crystal  symmetry  functional  result
Ag2ZnGeSe4  I-4  r2SCAN+rVV10  magnetic moment per formula unit 0.00 μB
K5BaNb6O18  P-3m1  r2SCAN meta-GGA  total magnetic moment 0.00 μB per formula unit
Se1 Te3 Zn4  P-43m, #215  r2SCAN+rVV10  magnetic moment 0.00 μB per formula unit
scandium sesquioxide  R-3c, #167  r2SCAN meta-GGA  magnetic moment per formula unit 0.00 μB
VNiZn  Pmmn  r2SCAN meta-GGA  total spin moment per formula unit 0.00 μB
Nb4Co7Ga2Ge2 (niobium cobalt gallium germanide)  Fmm2, #42  r2SCAN meta-GGA  total spin moment per formula unit 7.00 μB
Ti-Zn-Al compound Ti2Zn3Al3  Pmmm, #47  r2SCAN+rVV10  net magnetic moment 0.00 μB/formula unit
U-Ru-Ga compound URuGa5  P4/mmm, #123  TM  magnetic moment per formula unit 0.00 μB
Na3Lu5Au2O10 (sodium lutetium gold oxide)  R-3m, #166  r2SCAN meta-GGA  net moment 0.00 μB per formula unit
Ti-Nb compound TiNb15  Pm-3m, #221  r2SCAN meta-GGA  magnetic moment per formula unit 0.00 μB
L21 Ni2MnGa  -  DFT (PBE)  total spin moment 4.01 μB per formula unit
Mg3I2Cl4  C2/m  r2SCAN+rVV10  total magnetic moment per formula unit 0.00 μB